| crystal | functional | remark | result |
|---|---|---|---|
| amorphous Ti57Te43 oxide | r2SCAN with HSE06's shift | a learned potential made the glass | calculated E_Tauc 3.611 eV; n at 633 nm 2.301 |
| Ti–Hf–O glass (19.7 at.% Ti, 13.7 at.% Hf and 66.7 at.% O) | r2SCAN with HSE06's shift | a learned potential made the glass | calculated E_Tauc 4.115 eV; n at 633 nm 2.267 |
| Zr–Si–O glass (21.3 at.% Zr, 12 at.% Si and 66.7 at.% O) | r2SCAN with HSE06's shift | a learned potential made the glass | calculated E_Tauc 5.356 eV; n at 633 nm 1.948 |
| Si–B–Mg–O glass (25.8 at.% Si, 5 at.% B, 5 at.% Mg and 64.2 at.% O) | r2SCAN with HSE06's shift | a learned potential made the glass | calculated E_Tauc 6.959 eV; n at 633 nm 1.499 |
| Hf–La–Ta–O glass (22 at.% Hf, 11.2 at.% La, 1.7 at.% Ta and 65.1 at.% O) | r2SCAN with HSE06's shift | a learned potential made the glass | calculated E_Tauc 5.345 eV; n at 633 nm 2.065 |
| Al–Si–O–N glass (23.9 at.% Al, 14.6 at.% Si, 54.1 at.% O and 7.4 at.% N) | r2SCAN with HSE06's shift | a learned potential made the glass | calculated E_Tauc 5.787 eV; n at 633 nm 1.649 |
| GeSbS glass (atomic ratio Ge:Sb:S = 9:13:78) | r2SCAN with HSE06's shift | a learned potential made the glass; this method failed a lab check: Tauc gap, between like materials | calculated E_Tauc 2.016 eV |
| Si–Al–Y–Ca–O glass (18.5 at.% Si, 8.9 at.% Al, 5.9 at.% Y, 3.7 at.% Ca and 63 at.% O) | r2SCAN with HSE06's shift | a learned potential made the glass | calculated E_Tauc 6.50 eV; n at 633 nm 1.643 |
| amorphous In65Sn25Si10 oxide | r2SCAN with HSE06's shift | a learned potential made the glass | calculated E_Tauc 2.286 eV; n at 633 nm 2.039 |
| GeTeSe glass (atomic ratio Ge:Te:Se = 22:25:53) | r2SCAN with HSE06's shift | a learned potential made the glass; this method failed a lab check: Tauc gap, between like materials | calculated E_Tauc 1.200 eV |
| amorphous Si95Sr5 oxynitride with 93% N | r2SCAN with HSE06's shift | a learned potential made the glass | calculated E_Tauc 4.470 eV; n at 633 nm 2.001 |
| Al–Y–Hf–Sc–O glass (12.1 at.% Al, 11.3 at.% Y, 11 at.% Hf, 3.4 at.% Sc and 62.2 at.% O) | r2SCAN with HSE06's shift | a learned potential made the glass | calculated E_Tauc 5.688 eV; n at 633 nm 1.941 |
| Zr–La–O glass (22.4 at.% Zr, 13.1 at.% La and 64.5 at.% O) | r2SCAN with HSE06's shift | a learned potential made the glass | calculated E_Tauc 5.219 eV; n at 633 nm 2.101 |
| B–Li–Al–O glass (17 at.% B, 14.7 at.% Li, 14.2 at.% Al and 54.1 at.% O) | r2SCAN with HSE06's shift | a learned potential made the glass | calculated E_Tauc 6.491 eV; n at 633 nm 1.562 |
| AsSe glass (atomic ratio As:Se = 49:51) | r2SCAN with HSE06's shift | a learned potential made the glass; this method failed a lab check: Tauc gap, between like materials | calculated E_Tauc 1.383 eV |
| amorphous Ta35Ti7Te58 oxide | r2SCAN with HSE06's shift | a learned potential made the glass | calculated E_Tauc 3.74 eV; n at 633 nm 2.163 |
| GeSbTe glass (atomic ratio Ge:Sb:Te = 32:5:63) | r2SCAN with HSE06's shift | a learned potential made the glass; this method failed a lab check: Tauc gap, between like materials | calculated E_Tauc 0.466 eV |
| Al–Mg–Si–O glass (32.7 at.% Al, 6.1 at.% Mg, 2 at.% Si and 59.2 at.% O) | r2SCAN with HSE06's shift | a learned potential made the glass | calculated E_Tauc 5.413 eV; n at 633 nm 1.651 |
| Al–Si–Ti–O glass (22.2 at.% Al, 8.1 at.% Si, 6.7 at.% Ti and 63 at.% O) | r2SCAN with HSE06's shift | a learned potential made the glass | calculated E_Tauc 4.343 eV; n at 633 nm 1.746 |
| Ta–Si–O glass (15.7 at.% Ta, 15.1 at.% Si and 69.3 at.% O) | r2SCAN with HSE06's shift | a learned potential made the glass | calculated E_Tauc 5.050 eV; n at 633 nm 1.762 |
| La–Ti–Ta–Si–O glass (9.7 at.% La, 8.7 at.% Ti, 8.1 at.% Ta, 7.1 at.% Si and 66.4 at.% O) | r2SCAN with HSE06's shift | a learned potential made the glass | calculated E_Tauc 4.502 eV; n at 633 nm 2.048 |
| Hf–Sc–Ta–O glass (27.9 at.% Hf, 3.7 at.% Sc, 2 at.% Ta and 66.4 at.% O) | r2SCAN with HSE06's shift | a learned potential made the glass | calculated E_Tauc 5.244 eV; n at 633 nm 2.109 |
| amorphous Hf93Zr7 oxide | r2SCAN with HSE06's shift | a learned potential made the glass | calculated E_Tauc 5.385 eV; n at 633 nm 2.104 |
| GeSbSe glass (atomic ratio Ge:Sb:Se = 35:7:58) | r2SCAN with HSE06's shift | a learned potential made the glass; this method failed a lab check: Tauc gap, between like materials | calculated E_Tauc 1.338 eV |
| GeS glass (atomic ratio Ge:S = 26:74) | r2SCAN with HSE06's shift | a learned potential made the glass; this method failed a lab check: Tauc gap, between like materials | calculated E_Tauc 2.281 eV |
| La–Hf–Al–O glass (17.7 at.% La, 11.3 at.% Hf, 8.7 at.% Al and 62.3 at.% O) | r2SCAN with HSE06's shift | a learned potential made the glass | calculated E_Tauc 5.560 eV; n at 633 nm 1.990 |
| amorphous Al43Ba39Si18 oxynitride with 34% N | r2SCAN with HSE06's shift | a learned potential made the glass | calculated E_Tauc 3.65 eV; n at 633 nm 1.879 |
| Hf–Si–Lu–Al–O glass (17.5 at.% Hf, 8 at.% Si, 5.6 at.% Lu, 3.8 at.% Al and 65.1 at.% O) | r2SCAN with HSE06's shift | a learned potential made the glass | calculated E_Tauc 5.73 eV; n at 633 nm 1.881 |
| Zr–Ta–Y–O glass (17 at.% Zr, 11.2 at.% Ta, 3.9 at.% Y and 67.9 at.% O) | r2SCAN with HSE06's shift | a learned potential made the glass | calculated E_Tauc 4.954 eV; n at 633 nm 2.127 |
| Si–Ca–Al–O–N glass (21.5 at.% Si, 11 at.% Ca, 8.1 at.% Al, 45.7 at.% O and 13.7 at.% N) | r2SCAN with HSE06's shift | a learned potential made the glass | calculated E_Tauc 5.474 eV; n at 633 nm 1.713 |
| GeTeS glass (atomic ratio Ge:Te:S = 44:24:32) | r2SCAN with HSE06's shift | a learned potential made the glass; this method failed a lab check: Tauc gap, between like materials | calculated E_Tauc 0.842 eV |
| Hf–Mg–Si–O glass (20.3 at.% Hf, 12.8 at.% Mg, 4.5 at.% Si and 62.4 at.% O) | r2SCAN with HSE06's shift | a learned potential made the glass | calculated E_Tauc 5.741 eV; n at 633 nm 1.903 |